r²SCAN gives hexagonal MnZn3 (No. 194) a total spin moment of 3.63 μB per formula unit.